Calculated properties

We ran r²SCAN+rVV10 on GeSe (space group P3m1) and found that its cell volume V (Z = 1) is 52.81 Å³.
We ran PBE+D3(BJ) on W3NbS4Te4 (space group Pm) and found that its cell volume V (Z = 1) is 259.5 Å³.
We ran r2SCAN meta-GGA on CuPdSe4 (space group C2/m) and found that its cell volume V is 234.4 Å³ and its number of formula units Z is 2.
We ran r2SCAN meta-GGA on Cs3F7Th (space group Cm) and found that its cell volume V (22 atoms) is 552.9 Å³.
We ran PBE+D3(BJ) on AsBrZn2 (space group P2) and found that its cell volume V (12 atoms) is 271.9 Å³ and its volume per atom is 22.66 Å³.
When Ru4SnSi3 (space group R3) is calculated with GGA-PBE, the cell volume V (hexagonal axes, 24 atoms) is 349.0 Å³ and the volume per atom is 14.54 Å³.
We ran GGA-PBE on NdSbTe (space group I4/mmm) and found that its cell volume V (12 atoms) is 364.0 Å³.
We ran SevenNet-l3i5 (machine-learned potential) on Pb2SSe2Sn (space group Imm2) and found that its cell volume V is 339.7 Å³ and its number of formula units Z is 2.
We ran GGA-PBEsol on Ge2La3 (space group R-3) and found that its cell volume V (hexagonal axes, Z = 9) is 1307 Å³.
We ran GGA-PBEsol on HfPtGa (space group P-6m2) and found that its cell volume V (Z = 1) is 49.33 Å³ and its volume per atom is 16.44 Å³.
When AlCaMgPt2 (space group I-4m2) is calculated with SevenNet-0 (machine-learned potential), the cell volume V (Z = 2) is 200.7 Å³.
We ran r²SCAN+rVV10 on Au2Cs4O (space group I-42m) and found that its cell volume V is 530.3 Å³, its number of atoms in the cell is 14 and its volume per atom is 37.88 Å³.
When LiLuS2 (space group C2) is calculated with r2SCAN meta-GGA, the cell volume V (24 atoms) is 464.9 Å³ and the volume per atom is 19.37 Å³.
When Ir2ZnZr (space group Fm-3m) is calculated with GGA-PBEsol, the cell volume V is 246.2 Å³ and the number of formula units Z is 4.
We ran r2SCAN meta-GGA on GaInP2 (space group R-3m) and found that its cell volume V (hexagonal axes) is 554.9 Å³ and its number of formula units Z is 6.
We ran GGA-PBEsol on As3Ga3NSb (space group Amm2) and found that its cell volume V is 335.2 Å³ and its number of formula units Z is 2.
When Bi2S2Se (space group Immm) is calculated with PET-OMat-S+D3(BJ) (machine-learned potential), the cell volume V is 293.4 Å³ and the number of formula units Z is 2.
We ran DFT-LDA on GaLaZn (space group Pnma) and found that its cell volume V is 250.1 Å³, its number of atoms in the cell is 12 and its volume per atom is 20.84 Å³.
We ran r2SCAN meta-GGA on BeCm2TiO6 (space group R-3) and found that its cell volume V (hexagonal axes, 30 atoms) is 319.8 Å³.
We ran r2SCAN meta-GGA on NbTa6W5 (space group Immm) and found that its cell volume V is 407.3 Å³, its number of atoms in the cell is 24 and its volume per atom is 16.97 Å³.
We ran r2SCAN meta-GGA on AlFe6Ga2 (space group C2/m) and found that its cell volume V is 225.4 Å³ and its number of atoms in the cell is 18.
We ran GGA-PBEsol on ordered Si0.5Ge0.5 (space group P3m1) and found that its cell volume V is 170.0 Å³ and its number of atoms in the cell is 8.
We ran PET-MAD-S 1.6 (machine-learned potential) on CsI6InSr (space group P312) and found that its cell volume V is 478.1 Å³ and its number of atoms in the cell is 9.
We ran GGA-PBEsol on AgCuS (space group Cmcm) and found that its cell volume V is 210.8 Å³, its number of atoms in the cell is 12 and its volume per atom is 17.57 Å³.
We ran PBEsol+U on TlK4CuO2S (space group P4/mmm) and found that its cell volume V is 236.2 Å³ and its number of formula units Z is 1.
When FeOF (space group P31m) is calculated with r²SCAN+rVV10, the cell volume V is 95.49 Å³, the number of formula units Z is 3 and the volume per atom is 10.61 Å³.
When ordered Sc0.75Al0.25N (space group I4/mmm) is calculated with PET-OMat-S (machine-learned potential), the cell volume V (16 atoms) is 174.3 Å³ and the volume per atom is 10.89 Å³.
When Ta2W4Nb (space group R-3m) is calculated with optPBE-vdW, the cell volume V (hexagonal axes) is 356.4 Å³ and the number of atoms in the cell is 21.
When Ru3Y5 (space group I4/mcm) is calculated with r2SCAN meta-GGA, the cell volume V (Z = 4) is 753.9 Å³.
We ran SevenNet-0+D3(BJ) (machine-learned potential) on Cd3PbS3Se (space group Cm) and found that its cell volume V is 450.4 Å³ and its number of formula units Z is 2.
We ran HSE06 hybrid DFT on D019 Ir3W and found that its cell volume V is 113.9 Å³ and its number of atoms in the cell is 8.
When ThTaO4Cl (space group P21/m) is calculated with r2SCAN meta-GGA, the cell volume V (Z = 2) is 223.9 Å³.